Computed values

orthorhombic HoScPd (space group Pnma, orthorhombic) / r²SCAN / calculated density 7.79 g/cm3 / electronic density of states at the Fermi level N(EF) 0.97 per eV per atom